CsRbLi2Te2 (No. 99); r²SCAN; lowest zone-center optical phonon frequency (negative if imaginary): 52.17 cm-1
InGaAsP (No. 160); strained cells' stresses (r²SCAN+rVV10); input longitudinal modulus for the AMSET calculation: 122 GPa
C8H8Cl4N4Pt (No. 64); r²SCAN+rVV10; electron m* (∥ a): 1.4 m₀
VCoGa5 (No. 123); r²SCAN; volume per atom: 14.7 Å3/atom
SrIrAs (No. 109); r²SCAN; partial DOS of Sr 4d states at EF per eV and Sr atom: 0.23; partial DOS of Ir 5d states at EF per eV and Ir atom: 0.70; partial DOS of As 4s states at EF per eV and As atom: 0.021; partial DOS of As 4p states at EF per eV and As atom: 0.40
ZrCoCuSi2 (No. 119); r²SCAN; elastic stiffness constant C11: 269 GPa; elastic stiffness constant C12: 102 GPa; elastic stiffness constant C13: 121 GPa; elastic stiffness constant C33: 303 GPa; elastic stiffness constant C44: 111 GPa; elastic stiffness constant C66: 123 GPa
Cu2SbTe (P-6m2); r²SCAN; volume per atom: 19.9 Å3/atom
CuInF6 (No. 148); r²SCAN and HSE06; ion-clamped dielectric constant: 2.83; ionic dielectric constant ε_ion: 3.34; refr. index: 1.68; linear birefringence: 0.042; normal-incidence reflectance below the band gap: 0.065; electronic dipole polarizability: 9.04 Å³ per formula unit
BaCa2MgRh (No. 123); r²SCAN; unscreened free-electron (Drude) plasma energy: 3.34 eV; smallest principal Drude plasma energy ħω_p: 2.94 eV; energy of the lowest plasmon mode: 8.30 eV; plasmonic FOM (−Re ε/Im ε) at 633 nm: 0.20; solar energy absorption of an opaque layer: 48 %; visible transmittance T_vis at a film thickness of 10 nm: 40 %
SrSiN2 (No. 14); r²SCAN; ρ_calc: 4.33 g/cm³; energy relative to the most stable decomposition products: -90 meV per atom; cohesive energy of the solid: 5.40 eV atom⁻¹
amorphous Hf53Al19Nb17Zr11 oxide; r²SCAN+rVV10 (remark: a learned potential made the glass; this method failed its lab check; its conductivities tend to be low); thermal conductivity at 300 K from Allen-Feldman theory: 0.857 W m⁻¹ K⁻¹; thermal diffusivity a (T = 300 K): 0.343 mm²/s
YOF(0001) [R-3m]/Bi2Te2Se(0001) [R-3m]; r²SCAN+rVV10; work of separation per unit area: 0.23 J m-2; closest atomic contact across the interface: 3.15 Å; interface dipole (ID): -0.11 eV
TlPb2AlF8 (No. 2); r²SCAN shifted to the HSE06 gap; n(589 nm) at 30° from the a axis: 1.75; real part of the refractive index at 589 nm with the electric field 31° off the b axis: 1.77; RI at 589 nm (34° from the c axis): 1.79
BaTiO3 (C2/c); r²SCAN; energy above the convex hull: 136 meV per atom; cohesive energy of the solid: 6.32 eV atom⁻¹; ρ_calc: 4.91 g/cm³; vs experimental value: BaTiO3 (phase II): density = 6.02 g/cm³ (calculated density, as from X-ray cell)
BaNiZnGa2 (P4/mmm); r²SCAN; average Bader volume of Ba: 26.4 Å³; average Bader volume of Ni: 15.5 Å³; average Bader volume of Zn: 19.5 Å³; average Bader volume of Ga: 21.5 Å³
YRh2Sn (No. 225); r²SCAN + SOC; μ₀M_spin: 0.13 T
Ba3CaRuO6 (No. 167); r²SCAN; E(VB) − E(VB−1) in the spin channel of the valence-band maximum: 0.70 eV
Y3Cu2Al7 (No. 166); r²SCAN, for the best-conducting or the mean polarisation (remark: above a zero of ε1 at 0.89 eV that is too damped to count); lowest plasmon excitation energy (polarization-averaged or polarized along the best-conducting direction): 14.76 eV
Al2CS (No. 166); r²SCAN; ρ_calc: 2.56 g/cm³; energy relative to the most stable decomposition products: -31 meV per atom; cohesive energy of the solid: 5.16 eV atom⁻¹
Fm-3m Al(111) on R3m ZrCl2(0001); r²SCAN+rVV10; closest atomic contact across the interface: 3.55 Å; interface dipole (ID): 0.196 eV
C6H6AgNO3S (P21/c), Ag vacancy; HSE06 (remark: further charges may be stable); (-/0) level relative to the valence band maximum: 0.95 eV; (-/0) level's depth below the conduction band minimum: 3.27 eV
perovskite LaErO3; r²SCAN; number of electrons in occupied 2p states per O atom: 4.8; mean energy of the filled oxygen 2p states measured from the valence band edge: -1.30 eV
SnPt3S2Se6 (No. 6), freestanding sheet, number of layers: 1; HSE06+D3; cleavage energy: 0.28 J m-2
LaNiSb (P63/mmc); r²SCAN; percent a-axis strain at 1% volumetric strain: 0.24; % change in c per 1% change in cell volume: 0.53
HfIn2Tl (I-4m2); OFR2; formation enthalpy: -0.01 eV atom⁻¹
Be2SiO4 (No. 2); r²SCAN; ρ_calc: 2.96 g/cm³; energy relative to the most stable decomposition products: 32 meV per atom; cohesive energy of the solid: 6.36 eV atom⁻¹; vs experimental value: Be2SiO4 (R-3): density = 2.96 g/cm³
Nb5CuAl4 (P4/mmm); HSE06; DOS near EF (about ±0.2 eV): 0.408 states/eV per atom
TiVO4 (No. 31), at 300 kelvin; r²SCAN+U; median mean free path Λ of thermal energy carriers: 33 nm; median group velocity of heat-carrying phonons: 3.9 km/s; median phonon scattering time for heat-carrying modes: 7.4 ps
InGaTe3 (No. 9); HSE06 + SOC; Seebeck coefficient along the most conductive principal axis at 900 K without doping: -190 μV/K; S (undoped, second-best conducting axis, 600 K): -338 μV/K; S (undoped, second-best conducting axis, 900 K): -162 μV/K; Seebeck coefficient α without doping (third most conductive axis, T = 900 K): -41 μV/K
Hf3N4 (No. 13), (1 0 -1) slab; r²SCAN; E_surf: 1.39 J m-2
Cs2NaNiPd2RhTe6 (No. 12), temperature: 300, bands: hse06, carriers: holes, doping: 19; strained cells' stresses (r²SCAN+rVV10); input longitudinal modulus for the AMSET calculation: 57 GPa
Ir3Te2 (No. 155); r²SCAN; mean nearest-neighbor separation: 2.591 Å; unit-cell parameter a: 6.611 Å; lattice constant c: 7.960 Å; average Ir-site bond length (8 nearest neighbors): 2.736 Å